{"compound": "TiRh5", "space_group": "No. 65", "system": "-1% uniaxial strain parallel to [001]", "method": "PET-MAD-S 1.6 (machine-learned potential)", "remark": "without LO-TO splitting", "highest zone-center phonon [cm⁻¹]": 244}
{"compound": "NbNiPt", "space_group": "No. 15", "method": "DFT-PBEsol", "remark": "without LO-TO splitting", "highest zone-center phonon [cm⁻¹]": 280}
{"compound": "ZrTiSe3Te", "space_group": "No. 156", "method": "rVV10", "remark": "without LO-TO splitting", "highest zone-center phonon [cm⁻¹]": 271}
{"compound": "Ba2ZrTiO6", "space_group": "No. 225", "system": "+1.5% axial strain along [111] at fixed cross-section", "method": "DFT-PBEsol", "remark": "without LO-TO splitting", "highest zone-center phonon [cm⁻¹]": 760}
{"compound": "SnSi5", "space_group": "No. 119", "method": "DFT-PBEsol", "remark": "without LO-TO splitting", "highest zone-center phonon [cm⁻¹]": 475}
{"compound": "Ba2SmMoO6", "space_group": "No. 2", "method": "r²SCAN+U", "remark": "without LO-TO splitting", "highest zone-center phonon [cm⁻¹]": 788}
{"compound": "AgIn2PSe2", "space_group": "No. 119", "system": "biaxially strained by +0.5% in the (001) plane", "method": "optPBE-vdW", "remark": "without LO-TO splitting", "highest zone-center phonon [cm⁻¹]": 289}
{"compound": "RbBe2F5", "space_group": "C2", "method": "DFT-r2SCAN", "remark": "without LO-TO splitting", "highest zone-center phonon [cm⁻¹]": 969}
{"compound": "Ti2MoNi", "space_group": "No. 123", "method": "DFT-HSE06", "remark": "without LO-TO splitting", "highest zone-center phonon [cm⁻¹]": 320}
{"compound": "alpha-tin monosulfide", "space_group": "No. 62", "system": "biaxially strained by -3% in the (001) plane", "method": "DFT-r2SCAN", "remark": "without LO-TO splitting", "highest zone-center phonon [cm⁻¹]": 300}
{"compound": "PbSnS2", "space_group": "No. 123", "method": "optB88-vdW", "remark": "without LO-TO splitting", "highest zone-center phonon [cm⁻¹]": 133}
{"compound": "SnB2TiO6", "space_group": "No. 148", "system": "+1.6% biaxial strain parallel to (11-20), zero out-of-plane strain", "method": "DFT-r2SCAN", "remark": "without LO-TO splitting", "highest zone-center phonon [cm⁻¹]": 1203}
{"compound": "UMo4C4", "space_group": "No. 87", "method": "DFT-r2SCAN", "remark": "without LO-TO splitting", "highest zone-center phonon [cm⁻¹]": 686}
{"compound": "Pb2Cd2SeSTe2", "space_group": "Pm", "method": "PET-MAD-S 1.6 (machine-learned potential)", "remark": "without LO-TO splitting", "highest zone-center phonon [cm⁻¹]": 193}
{"compound": "Zn3Y", "space_group": "Pm-3m", "method": "WC", "remark": "without LO-TO splitting", "highest zone-center phonon [cm⁻¹]": 198}
{"compound": "TiSe2", "space_group": "P42/mnm", "method": "AM05", "remark": "without LO-TO splitting", "highest zone-center phonon [cm⁻¹]": 321}